{"formula": "TiN (titanium nitride)", "xc": "DFT (PBE)", "cell volume V [Å³]": 76.65, "number of formula units Z": 4}
{"formula": "orthorhombic intermetallic Mo3Ga", "sg": "Cmmm", "xc": "DFT (PBEsol)", "cell volume V (Z = 2) [Å³]": 122.8, "volume per atom [Å³]": 15.35}
{"formula": "BaCl2", "sg": "P-62m", "xc": "PBE+D3(BJ)", "cell volume V (Z = 3) [Å³]": 260.6, "volume per atom [Å³]": 28.96}
{"formula": "rhombohedral PSc2Te2", "sg": "R-3m", "xc": "r2SCAN+D3(BJ)", "cell volume V (hexagonal axes) [Å³]": 376.9, "number of formula units Z": 3}
{"formula": "orthorhombic intermetallic CoRh6Ga5", "sg": "Immm", "xc": "r2SCAN meta-GGA", "cell volume V [Å³]": 321.4, "number of formula units Z": 2}
{"formula": "rhombohedral PdZnF6 (palladium zinc fluoride)", "sg": "R-3", "xc": "PET-OMAD-S (machine-learned potential)", "cell volume V (hexagonal axes) [Å³]": 295.1, "number of atoms in the cell": 24}
{"formula": "2H-copper indium oxide", "sg": "P6_3/mmc", "xc": "r2SCAN meta-GGA", "cell volume V (8 atoms) [Å³]": 109.4}
{"formula": "In2GaSb3", "sg": "Imm2", "xc": "DFT (PBE)", "cell volume V [Å³]": 416.6, "number of formula units Z": 2}
{"formula": "monoclinic As2Te3 (arsenic telluride)", "sg": "C2/m", "xc": "HSE06+D3", "cell volume V (Z = 4) [Å³]": 531.6}
{"formula": "orthorhombic LaNO5SiY2", "sg": "Cmc2_1", "xc": "r2SCAN meta-GGA", "cell volume V [Å³]": 551.2, "number of atoms in the cell": 40}
{"formula": "NaFePb2O6", "sg": "R3", "xc": "MACE-MPA-0 (machine-learned potential)", "cell volume V (hexagonal axes, Z = 3) [Å³]": 403.7}
{"formula": "tetragonal SnPbSi14 (tin lead silicide)", "sg": "P-42m", "xc": "DFT (PBE)", "cell volume V [Å³]": 357.9, "number of atoms in the cell": 16}
{"formula": "tetragonal Pb2ZnSnTe4 (lead zinc tin telluride)", "sg": "P4/mmm", "xc": "PET-OMat-S (machine-learned potential)", "cell volume V (Z = 1) [Å³]": 259.6}
{"formula": "Sc3NiGa3Si2", "sg": "P-62m", "xc": "PET-OMat-S (machine-learned potential)", "cell volume V [Å³]": 149.2, "number of formula units Z": 1}
{"formula": "β-O", "sg": "R-3m", "xc": "r2SCAN+D3(BJ)", "cell volume V (hexagonal axes) [Å³]": 109.3, "number of atoms in the cell": 6}
{"formula": "monoclinic Ge2HfO8Ti", "sg": "Pm", "xc": "DFT (PBEsol)", "cell volume V [Å³]": 204.6, "number of formula units Z": 1}
{"formula": "monoclinic C2N3Nb6O", "sg": "Cm", "xc": "DFT (PBEsol)", "cell volume V [Å³]": 275.5, "number of formula units Z": 2}
{"formula": "rhombohedral CaI6InPbTl", "sg": "R3", "xc": "HSE06 hybrid DFT", "cell volume V (hexagonal axes) [Å³]": 1376, "number of formula units Z": 3}
{"formula": "tetragonal Pb2ZrTiO6 (PZT 50/50)", "sg": "I4/m", "xc": "DFT (PBEsol)", "cell volume V [Å³]": 259.6, "number of atoms in the cell": 20}
{"formula": "triclinic Ir2RhSe8 (iridium rhodium selenide)", "sg": "P-1", "xc": "vdW-DF2", "cell volume V [Å³]": 256.9, "number of formula units Z": 1}
{"formula": "rhombohedral Y2ZnO4 (yttrium zinc oxide)", "sg": "R3m", "xc": "MACE-MPA-0 (machine-learned potential)", "cell volume V (hexagonal axes) [Å³]": 312.8, "number of formula units Z": 3}
{"formula": "tetragonal GeO2 (germanium dioxide)", "sg": "I4_1/amd", "xc": "DFT (PBE)", "cell volume V (12 atoms) [Å³]": 130.4, "volume per atom [Å³]": 10.87}
{"formula": "tetragonal WO3", "sg": "P4/ncc", "xc": "HSE06 hybrid DFT", "cell volume V [Å³]": 219.5, "number of atoms in the cell": 16, "volume per atom [Å³]": 13.72}
{"formula": "tetragonal MgRhAs (magnesium rhodium arsenide)", "sg": "P4/nmm", "xc": "r2SCAN meta-GGA", "cell volume V [Å³]": 101.1, "number of atoms in the cell": 6, "volume per atom [Å³]": 16.85}